Within DFT (PBE), Tc2FeSi (technetium iron silicide) in Fm-3m, cubic is found to have a total spin moment of 0.00 μB per formula unit.
Within DFT (r2SCAN), zircon thorium orthogermanate is found to have a total spin moment of 0.00 μB per formula unit.
Within rev-vdW-DF2, germanium(IV) selenide in R-3m, rhombohedral is found to have a total spin moment of 0.00 μB per formula unit.
Within PBEsol+SOC, C15 EuRh2 is found to have a total spin moment of 6.28 μB per formula unit.
lithium strontium vanadate in I-4, tetragonal was studied in DFT (r2SCAN), where its total spin moment equals 0.00 μB per formula unit.
Within hybrid DFT (HSE06), lead metatantalate in C2/c, monoclinic is found to have a total spin moment of 0.00 μB per formula unit.
Within DFT (r2SCAN), Sr24Hf3MoO32 in P4/mmm (remark: the magnetic order is undecided) is found to have a total spin moment of 2.00 μB per formula unit.
Within r²SCAN+D4, N2O3 in P212121 is found to have a total spin moment of 0.00 μB per formula unit.
Ti3VB6 in Amm2 was studied in DFT (r2SCAN), where its total spin moment equals 0.00 μB per formula unit.
Within DFT (PBE), NiMo2O7 (nickel molybdenum oxide) in P2_1, monoclinic is found to have a total spin moment of 0.00 μB per formula unit.
Within DFT (r2SCAN), intermetallic LuSn2 in Cmcm, orthorhombic is found to have a total spin moment of 0.00 μB per formula unit.
FeTa2S6 (iron tantalum sulfide) in C2/m, monoclinic was studied in r²SCAN+U+rVV10 (remark: the magnetic order is undecided), where its total spin moment equals 0.00 μB per formula unit.
K2NiF4-type Rb2ZnF4 in I4/mmm was studied in r²SCAN+rVV10, where its total spin moment equals 0.00 μB per formula unit.
antiperovskite La3AlN in Pm-3m, cubic was studied in DFT (PBE), where its total spin moment equals 0.00 μB per formula unit.
Within r²SCAN+U, Ca2FeRhO6 in P21/c is found to have a total spin moment of 0.00 μB per formula unit.
Within DFT-LDA, BaMnGe in P4/nmm (remark: other calculations of this phase find no net moment) is found to have a total spin moment of 3.27 μB per formula unit.
Within hybrid DFT (HSE06), Pb3BeO4 in P63 is found to have a total spin moment of 0.00 μB per formula unit.
NaY2Te4 (sodium yttrium telluride) in R-3m, rhombohedral was studied in r²SCAN+rVV10, where its total spin moment equals 0.00 μB per formula unit.
TlMo3Te3 (thallium molybdenum telluride) in P6_3/m, hexagonal was studied in r²SCAN+rVV10, where its total spin moment equals 0.00 μB per formula unit.
Within DFT (r2SCAN), NaNiSb2 (sodium nickel antimonide) in P-3m1, trigonal is found to have a total spin moment of 0.00 μB per formula unit.
Within r²SCAN+rVV10, La2ZnSb4 in P-4m2 is found to have a total spin moment of 0.00 μB per formula unit.
Within hybrid DFT (HSE06), VGe2O6 in C2/c, monoclinic is found to have a total spin moment of 1.00 μB per formula unit.
PuNi2Ge2 (plutonium nickel germanide) in I4/mmm, tetragonal was studied in DFT (r2SCAN), where its total spin moment equals 0.00 μB per formula unit.
Within r²SCAN+U, K3Cu2NiF9 (potassium copper nickel fluoride) in P-3m1, trigonal is found to have a total spin moment of 0.00 μB per formula unit.
NaCl-type lanthanum monoxide was studied in r²SCAN+rVV10, where its total spin moment equals 0.00 μB per formula unit.
Within r²SCAN+U, Fe3O2(O2)3 in R-3m, rhombohedral is found to have a total spin moment of 0.00 μB per formula unit.
Within r²SCAN+rVV10, ZrSnN2 (zirconium tin nitride) in R3m, rhombohedral is found to have a total spin moment of 0.00 μB per formula unit.
copper aluminium ditelluride in P-4m2, tetragonal was studied in r²SCAN+rVV10, where its total spin moment equals 0.00 μB per formula unit.
Within DFT (r2SCAN), intermetallic Mn2GaAl in Pmmm, orthorhombic (remark: other calculations of this phase find no net moment) is found to have a total spin moment of 5.38 μB per formula unit.
GeTaWS7 in P1, triclinic was studied in r²SCAN+rVV10, where its total spin moment equals 0.00 μB per formula unit.
La3GaBr3 (lanthanum gallium bromide) in Pm-3m, cubic was studied in r²SCAN+rVV10, where its total spin moment equals 0.00 μB per formula unit.
Within r²SCAN+rVV10, Rb2BaNpTe4 (rubidium barium neptunium telluride) in P2/m, monoclinic is found to have a total spin moment of 0.00 μB per formula unit.